Computed values

| crystal | symmetry | system | method | result |
|---|---|---|---|---|
| ScCo₂ | Fd3̄m | - | r2SCAN | interband ε2 (0.5 eV) 40; interband ε2 (0.75 eV) 45; interband ε2 (1 eV) 59; interband ε2 (1.25 eV) 49; interband ε2 (1.5 eV) 36; interband ε2 (2 eV) 21 |
| Cu₂VO₃ | P6̄2c | - | r²SCAN+U | computed least direct gap 0.71 eV |
| VSiO₃ | C2/c | at 300 kelvin | r²SCAN+U | cubic forces at classical thermal displacements percent of harmonic 13; four phonon percent of heat carrying phonons scattering 3; tunnelling percent of conductivity 2 |
| Ba₂Ni₂O₅ | R3̄m | - | r²SCAN+U | bulk modulus 90 GPa |